Calculations on cubic GdNiSb with r²SCAN and HSE06 yield a static dielectric constant κ of 19.
With DFT (r2SCAN), we obtain for RbNaO [P4/nmm] a static dielectric constant κ of 12.
Calculations on Ba2PdH4 [Pnma] with DFT (r2SCAN) yield a static dielectric constant κ of 15.
With r²SCAN0, we obtain for CaB2O4 [Pbcn] a static dielectric constant κ of 7.
Calculations on MgBe3Se4 [P-43m] with DFT (LDA) yield a static dielectric constant κ of 8.
Calculations on RbBS2 [R-3c] with r²SCAN and r²SCAN+rVV10 yield a static dielectric constant κ of 6.
Calculations on CoC4N2H4Cl2 [Cmmm] with r²SCAN+rVV10 and HSE06 (remark: has imaginary modes) yield a static dielectric constant κ of 4.
Calculations on CsLaTeSe [R3m] with DFT (PBEsol) yield a static dielectric constant κ of 13.
Calculations on Li2MgZnH6 [R3] (at 12 GPa) with DFT (r2SCAN) yield a static dielectric constant κ of 11.
With DFT (PBEsol), we obtain for Ag3TiF7 [R3m] a static dielectric constant κ of 11.
Calculations on Rb2HgO2 [I4/mmm] with DFT (r2SCAN) yield a static dielectric constant κ of 6.
Calculations on ZrGeO4 [Cmmm] with DFT (PBEsol) yield a static dielectric constant κ of 24.
With DFT (PBEsol), we obtain for Ca4PbTe5 [I4/mmm] (remark: doubtful) a static dielectric constant κ of 24.
Calculations on SrCuMgF6 [P-31c] with r²SCAN and HSE06 yield a static dielectric constant κ of 6.
With r²SCAN and HSE06, we obtain for Ba2ZnRhO6 [Fm-3m] a static dielectric constant κ of 32.
With r²SCAN and HSE06, we obtain for CaCu3Sn4O12 [Im-3] a static dielectric constant κ of 18.
Calculations on Cu2CaSiS3Se [Cm] with DFT (r2SCAN) yield a static dielectric constant κ of 11.
With r²SCAN and HSE06, we obtain for AgPdF4 [C2/m] a static dielectric constant κ of 7.
With DFT (r2SCAN), we obtain for luzonite-type Ga0.75Al0.25As a static dielectric constant κ of 13.
Calculations on KBrF6 [R-3] (same cell size and shape as KClF6) with DFT (r2SCAN) yield a static dielectric constant κ of 7.
Calculations on Ca(H2PO4)2·H2O [P-1] with r²SCAN and r²SCAN+rVV10 yield a static dielectric constant κ of 6.
Calculations on K2HfF6 [C2/c] with DFT (r2SCAN) yield a static dielectric constant κ of 8.
Calculations on CaZn2F6 [P-31m] with DFT (r2SCAN) yield a static dielectric constant κ of 7.
With DFT (PBEsol), we obtain for 1:2 ordered perovskite Ba3CaTa2O9 (remark: doubtful: two programs disagree under PBEsol) a static dielectric constant κ of 73. In experiments on Ba3CaTa2O9 (P-3m1), the static permittivity is 30 (perovskite, ceramic, microwave, 7 GHz).